With GGA-PBEsol, we obtain for Zr₄AuGaN₂ (P6̄m2) a conventional cell volume (8 atoms) of 127.3 Å³.
With GGA-PBEsol, we obtain for Al2NiAg3 (C2/m) a volume of the unit cell of 182.4 Å³ and a number of formula units Z of 2.
Calculations on zinc-blende InP (F-43m) with GFN1-xTB (tight binding) yield a volume of the unit cell of 213.3 Å³ and a number of formula units Z of 4.
Calculations on KTaO₃ (Pm3̄m) with r²SCAN+D3(BJ)-ATM yield a cell volume of 63.22 Å³, a number of formula units Z of 1 and a volume per atom of 12.64 Å³.
With PET-OMat-S (machine-learned potential), we obtain for Fe2Pd2Ni5 (C2/m) a cell volume V (Z = 2) of 218.1 Å³ and a volume per atom of 12.12 Å³.
With r²SCAN+D4, we obtain for Cd4ZnS4Se (R3m) a unit cell volume (hexagonal axes) of 736.8 Å³ and a number of atoms in the cell of 30.
Calculations on LiTlNpI₆ (P3̄1c) with r²SCAN+U yield a conventional cell volume of 785.0 Å³, a number of formula units Z of 2 and a volume per atom of 43.61 Å³.
With PBE+U, we obtain for CaCdCr₄O₈ (Pmmn) a volume of the conventional unit cell of 341.3 Å³ and a number of formula units Z of 2.
With MACE-MPA-0 (machine-learned potential), we obtain for MgAl (Pmma) a volume of the conventional unit cell of 77.28 Å³ and a number of formula units Z of 2.
With SevenNet-l3i5 (machine-learned potential), we obtain for DyAgCu₄ (I4̄m2) a conventional cell volume (Z = 2) of 182.6 Å³ and a volume per atom of 15.22 Å³.
With GGA-PBEsol, we obtain for Cd₆SeSTe₄ (C2) (remark: doubtful: it relaxed to a cell whose proportions differ from the given one's by over 8%) a unit cell volume (24 atoms) of 669.7 Å³.
With vdW-DF2, we obtain for marcasite FeTe₂ (Pnnm) a cell volume (6 atoms) of 145.2 Å³.
Calculations on KGd2CuMo4O16 (C2/c) with r²SCAN yield a volume of the conventional unit cell (Z = 4) of 1295 Å³ and a volume per atom of 13.49 Å³.
With GGA-PBEsol, we obtain for In₂GaAlO₆ (P6̄m2) a volume of the unit cell (10 atoms) of 112.6 Å³ and a volume per atom of 11.26 Å³.
Calculations on B2 NiAl with TPSS yield a cell volume V (2 atoms) of 23.64 Å³.
With PET-OMat-S (machine-learned potential), we obtain for Ta₂SiC (P4/mmm) a cell volume V of 56.50 Å³, a number of atoms in the cell of 4 and a volume per atom of 14.13 Å³.
With AM05, we obtain for BaTaNbO₆ (Cm) a unit cell volume of 280.8 Å³, a number of atoms in the cell of 18 and a volume per atom of 15.60 Å³.
With r²SCAN, we obtain for Ba₂Sr₄Hf₃O₁₀S₂ (Cmce) a volume of the unit cell of 1442 Å³, a number of formula units Z of 4 and a volume per atom of 17.17 Å³.
Calculations on TiRhAgAl (I4̄m2) with HSE12s yield a unit cell volume (Z = 2) of 121.1 Å³.
Calculations on fluorite-type LuH₂ with r²SCAN yield a unit-cell volume (Z = 4) of 124.5 Å³.
With HSE, we obtain for MoPt2Cu (P4/mmm) a conventional cell volume of 56.92 Å³ and a number of formula units Z of 1.
Calculations on YLu2Au3 (P4/mmm) with SevenNet-l3i5 (machine-learned potential) yield a cell volume of 135.3 Å³ and a number of atoms in the cell of 6.
Calculations on Ge2SnSiO8 (Pmmm) with GGA-PBEsol yield a unit-cell volume of 117.4 Å³ and a number of atoms in the cell of 12.
With r²SCAN+U, we obtain for Ni4MoO5 (I4/m) a unit-cell volume of 197.0 Å³ and a number of atoms in the cell of 20.